Calculated properties

- Ti3AlC2 deposited on 4H-SiC(0001): DFT (r2SCAN) interface energy -1.51 J/m²
- ErPt2 deposited on 4H-SiC(000-1): DFT (r2SCAN) interface energy 0.94 J/m²
- LaGa2 deposited on O-terminated diamond(111): DFT (r2SCAN) interface energy -4.85 J/m²
- Tm on InAlAs2(110): DFT (r2SCAN) interface energy -2.91 J/m²